DFT-r2SCAN predicts that MnWV4 (space group F-43m) has a lowest optical phonon frequency at Γ (imaginary shown as negative) of 165.1 1/cm.
DFT-HSE06 predicts that Hf2PtTi3 (space group R-3m) has a lowest optical phonon frequency at Γ (imaginary shown as negative) of 48.30 1/cm.
DFT (LDA) gives PdSe2 (space group P21/c) (+2% biaxial strain in the (001) plane, other dimensions held) a lowest optical phonon frequency at Γ (imaginary shown as negative) of 47.51 1/cm.
DFT-PBEsol gives O5SSc2Sr3 (space group P4/mmm) (+1.5% biaxial strain in the (001) plane) a lowest optical phonon frequency at Γ (imaginary shown as negative) of -43.17 1/cm, a mean clamped-ion dielectric constant of 4.665, a directionally averaged long-wavelength refractive index of 2.160 and a birefringence (ne − no) of -0.013.
DFT-r2SCAN gives MnRhTe (space group F-43m) a lowest optical phonon frequency at Γ (imaginary shown as negative) of 164.3 1/cm.
PET-OMat-S (machine-learned potential) predicts that MgPb2Se4Sn (space group C2/m) (at 2 GPa) has a lowest optical phonon frequency at Γ (imaginary shown as negative) of 47.06 1/cm.
DFT-HSE06 gives Al2FeMn (space group P4/mmm) (+2% biaxial strain in the (100) plane) a lowest optical phonon frequency at Γ (imaginary shown as negative) of 148.2 1/cm.
PET-OMat-S (machine-learned potential) predicts that Hg3Se7Zn4 (space group R3) has a lowest optical phonon frequency at Γ (imaginary shown as negative) of 30.01 1/cm.
DFT-HSE06 gives Au2BaSeSiTe3 (space group P1) a lowest optical phonon frequency at Γ (imaginary shown as negative) of 22.62 1/cm.
MACE-MPA-0+D3(BJ) (machine-learned potential) predicts that Ga2S3TeTl2 (space group P3m1) has a lowest optical phonon frequency at Γ (imaginary shown as negative) of 18.15 1/cm.
DFT-r2SCAN predicts that Ca2F8Si (space group C2/m) (on the lattice of Sr2SiF8) has a lowest optical phonon frequency at Γ (imaginary shown as negative) of 93.02 1/cm, a mean clamped-ion dielectric constant of 1.981 and a directionally averaged long-wavelength refractive index of 1.408.
SevenNet-l3i5 (machine-learned potential) predicts that Al2PtRh (space group I-4m2) has a lowest optical phonon frequency at Γ (imaginary shown as negative) of 91.55 1/cm.
DFT-r2SCAN gives Mg2ORaS2 (space group Immm) a lowest optical phonon frequency at Γ (imaginary shown as negative) of -76.42 1/cm, a mean clamped-ion dielectric constant of 4.369 and a directionally averaged long-wavelength refractive index of 2.090.
HISS gives Pb3HgSeTe3 (space group Amm2) a lowest optical phonon frequency at Γ (imaginary shown as negative) of 28.88 1/cm.
DFT-r2SCAN gives O2Pb (space group I41/amd) (+3% biaxial strain in the (100) plane, other dimensions held) a lowest optical phonon frequency at Γ (imaginary shown as negative) of 81.76 1/cm.
DFT-HSE06 predicts that C15 Cr2Ti (+2.25% shear strain between [001] and [110]) has a lowest optical phonon frequency at Γ (imaginary shown as negative) of 241.3 1/cm.